First-principles data

triclinic CuICl (P-1, No. 2) / r2SCAN+rVV10 shifted to the HSE06 gap / calculated excess of the optical onset over the energy gap: 0.07 eV / photon energy at which the direct absorption coefficient reaches 10 μm⁻¹: 1.89 eV / ideal PCE at 0.5 μm absorber thickness (direct transitions only): 25.6 %
monoclinic Ce6S5Cl (C2/m, No. 12) / r²SCAN / total magnetic moment per atom: 0.2 μB/atom
monoclinic AuTlI4 (C2/m, No. 12), P = 1 GPa / HSE06 / calculated minimum direct band gap: 1.142 eV / median of the optical transition energies: 4.585 eV
Ti3VRh12 (P4/mmm) / r²SCAN / unscreened Drude plasma frequency ħω_p: 5.65 eV / lowest bare plasma energy over all polarisations: 5.40 eV / lowest plasmon energy: 9.55 eV / solar absorptivity of the opaque material: 31 % / visible light transmittance of a 10 nm film: 7 % / spectral width of the indefinite-permittivity range: 0.00 eV
tetragonal YNi3Ge3 (P4/nmm, No. 129) / r²SCAN / atomic volume: 15 Å³ per atom
C5H6N2O4 (P-1), at 6 GPa / HSE06+D3(BJ) / calculated E_gap: 4.4 eV
tetragonal magnesium thioaluminate (P-42m, No. 111) / GGA-PBEsol / formation enthalpy: -1.2 eV atom⁻¹
monoclinic Rb2KInF6 (P21/c, No. 14) / r²SCAN / rubidium electric field gradient (V_zz): -2.23 ×10²¹ V/m² / asymmetry parameter η of the Rb EFG tensor: 0.36 / absolute value of the nuclear quadrupole coupling constant of rubidium: 7.20 MHz / highest NQR transition frequency for Rb: 3.68 MHz / potassium electric field gradient (V_zz): 0.33 ×10²¹ V/m² / asymmetry parameter η of the K EFG tensor: 0.62